Calculated properties

Task: estimate the r2SCAN result for Ti5As2S (Pbam).
Answer: spectral extent of optical hyperbolicity 0.00 eV and ⟨ε2^inter⟩ (800–2500 nm) 44

Task: estimate the r2SCAN result for tetragonal Mg2TiPt9 (P4/mmm).
Answer: spectral extent of optical hyperbolicity 0.00 eV and ⟨ε2^inter⟩ (800–2500 nm) 35

Task: estimate the r2SCAN result for orthorhombic Rh8SbTe2 (Immm).
Answer: spectral extent of optical hyperbolicity 0.00 eV and ⟨ε2^inter⟩ (800–2500 nm) 47

Q: What does r2SCAN give for tetragonal terbium tetraboride (TbB4) (P4/mbm)?
A: The spectral extent of optical hyperbolicity is 0.00 eV and the ⟨ε2^inter⟩ (800–2500 nm) is 29.

Task: estimate the r2SCAN result for hexagonal Hf6PdBi2 (P-62m).
Answer: spectral extent of optical hyperbolicity 0.00 eV and ⟨ε2^inter⟩ (800–2500 nm) 29

Task: estimate the r2SCAN result for tetragonal Sc3Au2 (P4/mbm).
Answer: spectral extent of optical hyperbolicity 0.00 eV and ⟨ε2^inter⟩ (800–2500 nm) 42

Q: What does r2SCAN give for hexagonal CaMg2Ga6 (P6/mmm)?
A: The spectral extent of optical hyperbolicity is 0.00 eV and the ⟨ε2^inter⟩ (800–2500 nm) is 27.

Q: What does r2SCAN give for monoclinic MgPd2Ga8 (C2/m)?
A: The spectral extent of optical hyperbolicity is 0.00 eV and the ⟨ε2^inter⟩ (800–2500 nm) is 64.

Task: estimate the r2SCAN result for orthorhombic Ca3AgGa2 (Cmmm).
Answer: spectral extent of optical hyperbolicity 0.00 eV and ⟨ε2^inter⟩ (800–2500 nm) 20

Q: What does r2SCAN give for Ag8In2Ga (C2/m)?
A: The spectral extent of optical hyperbolicity is 0.00 eV and the ⟨ε2^inter⟩ (800–2500 nm) is 36.

Q: What does r2SCAN+rVV10 give for trigonal BiRhS2 (P3m1)?
A: The spectral extent of optical hyperbolicity is 0.48 eV and the ⟨ε2^inter⟩ (800–2500 nm) is 17.

Task: estimate the r2SCAN result for tetragonal Sr2PdPt3As4 (P-4m2).
Answer: spectral extent of optical hyperbolicity 0.00 eV and ⟨ε2^inter⟩ (800–2500 nm) 31